First-principles data

r2SCAN run on Ga2Ag2SeS3 (C2) finished: 1D u_rms(Ag) at 298 K = 0.173 Å, 1D u_rms(Ga) at 298 K = 0.108 Å, 1D u_rms(Se) at 298 K = 0.119 Å, 1D u_rms(S) at 298 K = 0.116 Å
r2SCAN run on BaRu2BP (I4mm) finished: Ru–B nearest-neighbor distance = 2.12 Å, Ru–P nearest-neighbor distance = 2.28 Å, Ba–P nearest-neighbor distance = 3.44 Å
PBEsol run on LaCa2N2 (C2/m) finished: mean atomic volume = 21.6 Å³/atom
r²SCAN+rVV10 run on NbMnSe4 (P2/m) finished: C44 = 13.5 GPa, C55 = 10.2 GPa, C66 = 33.1 GPa, C15 = -2.1 GPa, C25 = 4.0 GPa, C35 = 0.2 GPa
r2SCAN run on Zn9Ag2Sc (R-3m) finished: scandium 3d occupation number per atom = 2.3, occupied Sc 3d band centre relative to EF = -1.95 eV, silver 4d occupation number per atom = 9.9, occupied Ag 4d band centre relative to EF = -5.06 eV, zinc 3d occupation number per atom = 10, occupied Zn 3d band centre relative to EF = -8.03 eV
HSE06 run on NbTaAu2Ag4S8 (P-4m2) finished: calculated band gap = 2.24 eV
HSE06 run on C10H10Br2N2O3 (P-1) finished: calculated band gap = 4.13 eV
HSE06 + SOC run on Bi4Te3Se3 (Cm), holes finished: Seebeck coefficient α for a doping density of 1e+18/cm³ at 600 K = 17 μV K⁻¹, Seebeck coefficient α for a doping density of 1e+19/cm³ at 600 K = 249 μV K⁻¹, Seebeck coefficient α for a doping density of 1e+20/cm³ at 600 K = 199 μV K⁻¹, Seebeck coefficient α for a doping density of 1e+21/cm³ at 600 K = 47 μV K⁻¹
HSE06 run on OF (C2) finished: calculated band gap = 5.12 eV
r2SCAN run on SnTiZr (P4/nmm) finished: magnon bandwidth = 577 meV
r²SCAN+rVV10 run on C7H8BNO2 (P212121) finished: energy above the hull (EAH) = 246 meV per atom, cohesive energy (E_coh) = 5.05 eV per atom, ρ = 1.47 g/cm^3
HSE06 + SOC run on C6H5O3PSn (Cc), holes (remark: The holes are so heavy that they may hop rather than move in bands, which the calculation assumes) finished: Seebeck coefficient α for a doping density of 1e+18/cm³ at 900 K = 805 μV K⁻¹, Seebeck coefficient α for a doping density of 1e+19/cm³ at 900 K = 607 μV K⁻¹, Seebeck coefficient α for a doping density of 1e+20/cm³ at 900 K = 408 μV K⁻¹, Seebeck coefficient α for a doping density of 1e+21/cm³ at 900 K = 208 μV K⁻¹
r²SCAN with HSE06 band edges run on WSrBa2O6 (R-3), K substituting for Ba (K_Ba) finished: ZPL of the conduction-band-to-defect transition (initial charge state 0) = 3.27 eV, reorganization energy for electron capture by the q = 0 defect = 1.59 eV, mean phonon energy Eph for capture of an electron by the 0 charge state = 50 meV, lower bound on the Huang–Rhys factor S for electron capture in charge state 0 = 31.9, classical electron capture barrier ΔEb (initial charge 0) = 0.45 eV, luminescence band maximum for radiative capture of an electron by the defect with charge 0 = 1.68 eV
r²SCAN+rVV10 run on TaSi2(0001)/hexagonal MoTe2(0001) (remark: this method failed a lab check: work of separation) finished: work of interfacial separation = 0.77 J m-2
r2SCAN run on Pt2Si (P-62m) finished: ρ = 15.90 g/cm^3, ΔE vs. competing phases = 122 meV per atom, cohesive energy (E_coh) = 5.99 eV per atom, DOS(EF) = 0.18 per eV per atom; vs expt.: density = 16.271 g/cm³ (β, Fe2P type, X-ray density)
HSE06 run on ZrHf3Sc4N8 (R-3m) finished: calculated band gap = 0.00 eV
r²SCAN+rVV10 run on C6H8O4Zn (P2/c) finished: band gap pressure coefficient = -46.4 meV/GPa, calculated ∂Eg/∂(ln V) = 0.97 eV, calculated V(∂Eg^dir/∂V) = 1.09 eV, bulk modulus = 20.9 GPa
r2SCAN run on CaB2S3O13 (P21/m) finished: calculated band gap = 7.30 eV
r²SCAN+rVV10 shifted to the HSE06 gap run on PdAgRbCl6 (P312) finished: refractive index perpendicular to the c axis at 589 nm = 0.46, refractive index along the c axis at 589 nm = 1.92
r2SCAN run on ZnMgGe2O6 (C2/c) finished: electronic contribution to the dielectric constant = 3.43, ionic dielectric constant ε_ion = 6.04, optical refractive index = 1.85, n_max − n_min = 0.053, below-bandgap Fresnel reflectance = 0.089, electronic polarizability = 11.8 Å³ per formula unit
r²SCAN+rVV10 with HSE06 band edges run on C8H8Cu2N8 (P21/c), C vacancy (V_C), Wyck. 4e, frac. coords [0.44, 0.56, 0.8] finished: zero-phonon transition energy for hole capture by the q = -1 defect = 2.13 eV, relaxation energy for hole capture in charge state -1 = 0.38 eV, average phonon energy ⟨ħω⟩ for hole trapping at a defect of charge -1 = 120 meV, ΔEb (classical, nonradiative hole capture, q = -1) = 2.04 eV, PL peak position for radiative hole capture by the -1 charge state = 1.75 eV, emission FWHM at 300 K for hole capture in charge state -1 = 0.50 eV
r2SCAN run on SnZnCu2SeS3 (P1) finished: C44 = 42.9 GPa, C55 = 43.6 GPa, C66 = 42.6 GPa, C14 = 0.1 GPa, C15 = -0.9 GPa, C16 = 0.6 GPa
r²SCAN+rVV10 run on SbAsTe3 (C2/m) finished: calculated direct band gap = 0.43 eV, calculated band gap with SOC = 0.15 eV
HSE06 run on ZnMg3O4 (Pm-3m), O vacancy (V_O), Wyck. 3d, x/a = 0.5, y/b = 0, z/c = 0 (remark: further charges may be stable) finished: (2+/1+) level relative to the valence band maximum = 1.89 eV, (2+/1+) level's depth below the conduction band minimum = 2.31 eV, (1+/0) level relative to the valence band maximum = 2.43 eV, (1+/0) level's depth below the conduction band minimum = 1.77 eV